DFT results

Formula & Space group & Theory & Result & expt. \\
\hline
Sc4Pd3Ga & No. 166 & r2SCAN meta-GGA & plasma frequency 4.44 eV; rms Fermi velocity ⟨v_F²⟩^(1/2) 5.33 ×10⁵ m/s; ρ0 × λ 13.8 ×10⁻¹⁶ Ω m²; plasma frequency along the direction where it is lowest 3.98 eV; highest plasma frequency ωp in any direction 4.66 eV; ρ0λ along the best axis 12.7 ×10⁻¹⁶ Ω m² & - \\
Au (gold) & No. 166 & r2SCAN meta-GGA & plasma frequency 8.97 eV; rms Fermi velocity ⟨v_F²⟩^(1/2) 13.8 ×10⁵ m/s; ρ0 × λ 8.58 ×10⁻¹⁶ Ω m²; plasma frequency along the direction where it is lowest 8.80 eV; highest plasma frequency ωp in any direction 9.05 eV; ρ0λ along the best axis 8.15 ×10⁻¹⁶ Ω m² & Au (Fm-3m): plasma energy 8.9 eV (Drude fit with constant interband permittivity) \\
ScPt3In2 & Cmmm & r2SCAN meta-GGA & plasma frequency 4.03 eV; rms Fermi velocity ⟨v_F²⟩^(1/2) 6.37 ×10⁵ m/s; ρ0 × λ 21.0 ×10⁻¹⁶ Ω m²; plasma frequency along the direction where it is lowest 2.15 eV; highest plasma frequency ωp in any direction 5.77 eV; ρ0λ along the best axis 10.8 ×10⁻¹⁶ Ω m² & - \\
ordered Ta0.5Nb0.5Mo & No. 123 & r2SCAN meta-GGA & plasma frequency 7.98 eV; rms Fermi velocity ⟨v_F²⟩^(1/2) 8.63 ×10⁵ m/s; ρ0 × λ 7.10 ×10⁻¹⁶ Ω m²; plasma frequency along the direction where it is lowest 7.91 eV; highest plasma frequency ωp in any direction 8.11 eV; ρ0λ along the best axis 6.99 ×10⁻¹⁶ Ω m² & - \\
NbWB & Cmcm & r2SCAN meta-GGA & plasma frequency 4.52 eV; rms Fermi velocity ⟨v_F²⟩^(1/2) 5.87 ×10⁵ m/s; ρ0 × λ 15.4 ×10⁻¹⁶ Ω m²; plasma frequency along the direction where it is lowest 4.40 eV; highest plasma frequency ωp in any direction 4.75 eV; ρ0λ along the best axis 13.8 ×10⁻¹⁶ Ω m² & - \\
Mg6Au10Zn & No. 162 & r2SCAN meta-GGA & plasma frequency 6.08 eV; rms Fermi velocity ⟨v_F²⟩^(1/2) 9.02 ×10⁵ m/s; ρ0 × λ 13.1 ×10⁻¹⁶ Ω m²; plasma frequency along the direction where it is lowest 5.99 eV; highest plasma frequency ωp in any direction 6.26 eV; ρ0λ along the best axis 11.9 ×10⁻¹⁶ Ω m² & - \\
Mo6Fe3RhN2 & No. 4 & r2SCAN meta-GGA & plasma frequency 1.61 eV; rms Fermi velocity ⟨v_F²⟩^(1/2) 1.35 ×10⁵ m/s; ρ0 × λ 27.8 ×10⁻¹⁶ Ω m²; plasma frequency along the direction where it is lowest 1.55 eV; highest plasma frequency ωp in any direction 1.68 eV; ρ0λ along the best axis 25.8 ×10⁻¹⁶ Ω m² & - \\
Ir4InSb12 & Im-3 & r2SCAN meta-GGA & plasma frequency 2.25 eV; rms Fermi velocity ⟨v_F²⟩^(1/2) 3.65 ×10⁵ m/s; ρ0 × λ 37.2 ×10⁻¹⁶ Ω m² & - \\